DFT results

[r²SCAN] Ti3Nb3Ir2 in R32: E_hull = 0.0 meV atom⁻¹, cohesion energy = 6.53 eV atom⁻¹, density of states at the Fermi level = 0.60 per eV per atom, Sommerfeld parameter γ from the bare DOS at EF = 11.36 mJ/(mol K²), crystallographic density Dx = 10.3 g/cm3, ΔEf with SOC = -0.592 eV atom⁻¹
[r²SCAN] SrMgZn2 in P6_3/mmc: E_hull = 30 meV atom⁻¹, cohesion energy = 1.79 eV atom⁻¹, density of states at the Fermi level = 0.49 per eV per atom, Sommerfeld parameter γ from the bare DOS at EF = 4.60 mJ/(mol K²), crystallographic density Dx = 3.99 g/cm3
[r²SCAN] Pd8Au2Al in C2/m: E_hull = 6 meV atom⁻¹, cohesion energy = 4.22 eV atom⁻¹, density of states at the Fermi level = 0.85 per eV per atom, Sommerfeld parameter γ from the bare DOS at EF = 22.1 mJ/(mol K²), crystallographic density Dx = 12.62 g/cm3, ΔEf with SOC = -0.290 eV atom⁻¹
[r²SCAN] Ta2VRu5B2 in P4/mbm: E_hull = 0.0 meV atom⁻¹, cohesion energy = 7.03 eV atom⁻¹, density of states at the Fermi level = 0.24 per eV per atom, Sommerfeld parameter γ from the bare DOS at EF = 5.7 mJ/(mol K²), crystallographic density Dx = 12.3 g/cm3, ΔEf with SOC = -0.585 eV atom⁻¹
[r²SCAN] Y2AgZn5 in Cmcm: E_hull = 38 meV atom⁻¹, cohesion energy = 2.66 eV atom⁻¹, density of states at the Fermi level = 0.49 per eV per atom, Sommerfeld parameter γ from the bare DOS at EF = 9.12 mJ/(mol K²), crystallographic density Dx = 6.71 g/cm3
[r²SCAN] La2Pd4AuAl3 in P-4m2: E_hull = 84 meV atom⁻¹, cohesion energy = 4.68 eV atom⁻¹, density of states at the Fermi level = 0.54 per eV per atom, Sommerfeld parameter γ from the bare DOS at EF = 12.7 mJ/(mol K²), crystallographic density Dx = 8.16 g/cm3, ΔEf with SOC = -0.832 eV atom⁻¹
[r²SCAN] MgZn7Ga12 in R-3: E_hull = 109 meV atom⁻¹, cohesion energy = 2.22 eV atom⁻¹, density of states at the Fermi level = 0.34 per eV per atom, Sommerfeld parameter γ from the bare DOS at EF = 15.8 mJ/(mol K²), crystallographic density Dx = 6.29 g/cm3
[r²SCAN] Zr2Cu2Ga in P4/mbm: E_hull = 63 meV atom⁻¹, cohesion energy = 4.74 eV atom⁻¹, density of states at the Fermi level = 0.64 per eV per atom, Sommerfeld parameter γ from the bare DOS at EF = 7.50 mJ/(mol K²), crystallographic density Dx = 7.46 g/cm3
[r²SCAN+rVV10] PdSiTe4 in Cmc2_1: E_hull = 84 meV atom⁻¹, cohesion energy = 3.35 eV atom⁻¹, density of states at the Fermi level = 0.29 per eV per atom, Sommerfeld parameter γ from the bare DOS at EF = 4.14 mJ/(mol K²), crystallographic density Dx = 6.35 g/cm3, ΔEf with SOC = -0.127 eV atom⁻¹
[r²SCAN] La2TaIr4Ge3 in P-4m2: E_hull = 21 meV atom⁻¹, cohesion energy = 6.44 eV atom⁻¹, density of states at the Fermi level = 0.64 per eV per atom, Sommerfeld parameter γ from the bare DOS at EF = 15.1 mJ/(mol K²), crystallographic density Dx = 12.58 g/cm3, ΔEf with SOC = -0.837 eV atom⁻¹
[r²SCAN] MoCo2B4 in Immm: E_hull = 12 meV atom⁻¹, cohesion energy = 6.04 eV atom⁻¹, density of states at the Fermi level = 0.26 per eV per atom, Sommerfeld parameter γ from the bare DOS at EF = 4.27 mJ/(mol K²), crystallographic density Dx = 7.53 g/cm3
[r²SCAN] AlGe in Imm2: E_hull = 70 meV atom⁻¹, cohesion energy = 3.67 eV atom⁻¹, density of states at the Fermi level = 0.19 per eV per atom, Sommerfeld parameter γ from the bare DOS at EF = 0.90 mJ/(mol K²), crystallographic density Dx = 3.82 g/cm3
[r²SCAN] Eu2CuS3 in Pnma: E_hull = 0.0 meV atom⁻¹, cohesion energy = 4.68 eV atom⁻¹, density of states at the Fermi level = 1.13 per eV per atom, Sommerfeld parameter γ from the bare DOS at EF = 16.02 mJ/(mol K²), crystallographic density Dx = 6.07 g/cm3 [experiment: density 5.85 g/cm³ (orthorhombic, X-ray density)]
[r²SCAN] La2RhSi3 in P6/mmm: E_hull = 0.0 meV atom⁻¹, cohesion energy = 5.54 eV atom⁻¹, density of states at the Fermi level = 0.35 per eV per atom, Sommerfeld parameter γ from the bare DOS at EF = 4.92 mJ/(mol K²), crystallographic density Dx = 5.93 g/cm3
[r²SCAN] Mg4Pd4Si3 in C2/c: E_hull = 0.0 meV atom⁻¹, cohesion energy = 4.00 eV atom⁻¹, density of states at the Fermi level = 0.22 per eV per atom, Sommerfeld parameter γ from the bare DOS at EF = 5.7 mJ/(mol K²), crystallographic density Dx = 5.53 g/cm3
[r²SCAN] Mg2PdAl3 in R-3m: E_hull = 36 meV atom⁻¹, cohesion energy = 3.42 eV atom⁻¹, density of states at the Fermi level = 0.34 per eV per atom, Sommerfeld parameter γ from the bare DOS at EF = 4.86 mJ/(mol K²), crystallographic density Dx = 3.81 g/cm3
[r²SCAN] Y4Ir2Au in R-3m: E_hull = 34 meV atom⁻¹, cohesion energy = 5.72 eV atom⁻¹, density of states at the Fermi level = 0.52 per eV per atom, Sommerfeld parameter γ from the bare DOS at EF = 8.61 mJ/(mol K²), crystallographic density Dx = 9.55 g/cm3, ΔEf with SOC = -0.842 eV atom⁻¹
[r²SCAN] Zr3Fe3GaGe2 in P-62m: E_hull = 51 meV atom⁻¹, cohesion energy = 5.16 eV atom⁻¹, density of states at the Fermi level = 0.70 per eV per atom, Sommerfeld parameter γ from the bare DOS at EF = 14.85 mJ/(mol K²), crystallographic density Dx = 7.40 g/cm3
[r²SCAN] KCuCrSe3 in P2_1/m: E_hull = 3 meV atom⁻¹, cohesion energy = 3.47 eV atom⁻¹, density of states at the Fermi level = 0.27 per eV per atom, Sommerfeld parameter γ from the bare DOS at EF = 3.84 mJ/(mol K²), crystallographic density Dx = 4.67 g/cm3
[r²SCAN] Sc8Fe2In in Imm2: E_hull = 109 meV atom⁻¹, cohesion energy = 4.07 eV atom⁻¹, density of states at the Fermi level = 0.79 per eV per atom, Sommerfeld parameter γ from the bare DOS at EF = 20.6 mJ/(mol K²), crystallographic density Dx = 4.17 g/cm3
[r²SCAN] TaNb2Ga2 in P4/mbm: E_hull = 0.0 meV atom⁻¹, cohesion energy = 5.75 eV atom⁻¹, density of states at the Fermi level = 0.35 per eV per atom, Sommerfeld parameter γ from the bare DOS at EF = 4.10 mJ/(mol K²), crystallographic density Dx = 10.12 g/cm3, ΔEf with SOC = -0.448 eV atom⁻¹
[r²SCAN] Sr2Rh12Ge7 in P-6: E_hull = 0.0 meV atom⁻¹, cohesion energy = 5.22 eV atom⁻¹, density of states at the Fermi level = 0.49 per eV per atom, Sommerfeld parameter γ from the bare DOS at EF = 24.4 mJ/(mol K²), crystallographic density Dx = 9.50 g/cm3
[r²SCAN] NbFeIrAl in F-43m: E_hull = 18 meV atom⁻¹, cohesion energy = 6.02 eV atom⁻¹, density of states at the Fermi level = 0.30 per eV per atom, Sommerfeld parameter γ from the bare DOS at EF = 2.84 mJ/(mol K²), crystallographic density Dx = 10.62 g/cm3, ΔEf with SOC = -0.561 eV atom⁻¹
[r²SCAN] Ta2NbRu in Fm-3m: E_hull = 20 meV atom⁻¹, cohesion energy = 7.45 eV atom⁻¹, density of states at the Fermi level = 0.59 per eV per atom, Sommerfeld parameter γ from the bare DOS at EF = 5.56 mJ/(mol K²), crystallographic density Dx = 13.93 g/cm3, ΔEf with SOC = -0.300 eV atom⁻¹